First-principles data

[r²SCAN] Gd5In3 (I4/mcm): average Bader volume of Gd = 23.3 Å^3, average Bader volume of In = 39.0 Å^3
[r²SCAN+rVV10] UB2O6 (uranyl metaborate) (C2/c): average Bader volume of U = 14.6 Å^3, average Bader volume of B = 1.4 Å^3, average Bader volume of O = 15.7 Å^3
[r²SCAN+rVV10] RaCa2As2 (P-3m1): average Bader volume of Ra = 34.6 Å^3, average Bader volume of Ca = 16.4 Å^3, average Bader volume of As = 50.8 Å^3
[r²SCAN] Pd4As3Se5 (R3): average Bader volume of Pd = 17.2 Å^3, average Bader volume of As = 19.0 Å^3, average Bader volume of Se = 21.8 Å^3
[r²SCAN] TiWZn (P4/nmm): average Bader volume of Ti = 10.9 Å^3, average Bader volume of W = 19.2 Å^3, average Bader volume of Zn = 16.9 Å^3
[r²SCAN] BaAuScSe2S (Cmcm): average Bader volume of Ba = 25.9 Å^3, average Bader volume of Au = 22.1 Å^3, average Bader volume of Sc = 11.1 Å^3, average Bader volume of Se = 31.1 Å^3, average Bader volume of S = 24.6 Å^3
[r²SCAN] La4Ge2Bi (I-42d): average Bader volume of La = 25.7 Å^3, average Bader volume of Ge = 36.8 Å^3, average Bader volume of Bi = 43.2 Å^3
[r²SCAN+rVV10] C8H12BClN4Se2Zn (P-1): average Bader volume of Cl = 35.2 Å^3